| formula | symmetry | case | method | result |
|---|---|---|---|---|
| HfO₆SrTi₂ | P4/mmm, #123 | - | PBEsol | ΔHf -2.83 eV per atom |
| Ni2Rh4Cu3 | C2/m | - | r²SCAN | minimum nickel–rhodium bond distance d_min 2.50 Å; minimum nickel–copper bond distance d_min 2.56 Å; minimum rhodium–copper bond distance d_min 2.56 Å |
| CuZn₃Zr₂ | P6₃/mmc, #194 | - | r²SCAN | 400–700 nm absorption cross section per volume of a sphere in water in the small-particle limit 20 μm²/μm³; 700–1350 nm absorption cross section per volume of a sphere in water in the small-particle limit 4.8 μm²/μm³ |
| AsCuGeSe | R3m, #160 | - | HSE06+D3 | atomic volume 20.9 Å³/atom |
| GeNdSi | Imma, #74 | - | r²SCAN | Nd 5d PDOS at EF (states/eV/Nd atom) 0.41; Ge 4s PDOS at EF (states/eV/Ge atom) 0.091; Ge 4p PDOS at EF (states/eV/Ge atom) 0.22; Si 3p PDOS at EF (states/eV/Si atom) 0.20 |
| ordered Hf₀.₅Zr₀.₅N | P6̄m2, #187 | tantalum substitutional on hafnium, 25% Ta doping | r²SCAN | a 3.143 Å; cell parameter along the c axis 5.461 Å; average distance from the impurity site to the 6 nearest atoms 2.227 Å; relative change in volume per atom -1.346 % |
| CoZn₄Zr₅ | P4/mmm, #123 | - | r²SCAN | imaginary part of the interband dielectric function at 0.5 eV 53; imaginary part of the interband dielectric function at 0.75 eV 42; imaginary part of the interband dielectric function at 1 eV 31; imaginary part of the interband dielectric function at 1.25 eV 25; imaginary part of the interband dielectric function at 1.5 eV 23; imaginary part of the interband dielectric function at 2 eV 25 |
| Sc4NSe3 | Cmmm | - | r²SCAN | unscreened Drude ħω_p 2.68 eV; smallest principal Drude plasma energy ħω_p 2.09 eV; lowest plasmon frequency 19.04 eV; solar energy absorption of an opaque layer 60 %; T_lum (film thickness 10 nm) 56 %; hyperbolic spectral bandwidth Δ(ħω) 0.00 eV |